r2SCAN+U run on rhombohedral MnPtF₆ [R3̄], 300 K finished: phonon thermal conductivity = 6.4 W/m·K, monoisotopic lattice thermal conductivity = 6.4 W/m·K, lattice thermal conductivity at a grain size of 100 nm = 4.9 W/m·K, lattice contribution to the thermal diffusivity = 2.5 mm²/s, C_V = 2.60 MJ/(m³ K), anharmonic linewidth/frequency (heat-capacity-weighted, %) = 3.0